| Formula | Space group | Method | Result |
|---|---|---|---|
| EuHPO4 | P21/c, no. 14 | r2SCAN | on-site magnetic moment m_Eu 6.77 μB |
| LaAm3N4 | Cmmm, no. 65 | r2SCAN | on-site magnetic moment m_La 0.08 μB |
| CrFeCo2 | P4/mmm, no. 123 | r2SCAN | on-site magnetic moment m_Cr -2.96 μB; on-site magnetic moment m_Fe 2.70 μB; on-site magnetic moment m_Co 1.33 μB |
| Ni8Rh6Pt | P-1 | r2SCAN | on-site magnetic moment m_Pt 0.40 μB |
| Rb6HgF12 | R-3, no. 148 | r2SCAN | on-site magnetic moment m_Hg -0.29 μB |
| Fr2NaCaF6 | Fm-3m, no. 225 | r2SCAN | on-site magnetic moment m_Fr 0.05 μB; on-site magnetic moment m_F 0.15 μB |
| CaCu5-type GdCo5 | - | r2SCAN | on-site magnetic moment m_Gd -7.30 μB |
| Rb2CoI5 | I4mm | r2SCAN+U+rVV10 | on-site magnetic moment m_Co 2.41 μB |
| Sr2Ca2Co3FeO12 | Pm, no. 6 | r2SCAN+U | on-site magnetic moment m_Fe 3.42 μB |
| Mn2Co2NiIrGa2 | P-4m2, no. 115 | r2SCAN | on-site magnetic moment m_Mn 3.35 μB; on-site magnetic moment m_Ni 0.54 μB; on-site magnetic moment m_Ir 0.05 μB; on-site magnetic moment m_Ga -0.06 μB |
| Ca3Gd2Sb3O14 | C2/m, no. 12 | r2SCAN | on-site magnetic moment m_Gd 6.80 μB |
| Ca2NiRhSi2 | P-4m2, no. 115 | r2SCAN | on-site magnetic moment m_Ni 0.41 μB; on-site magnetic moment m_Rh 0.22 μB |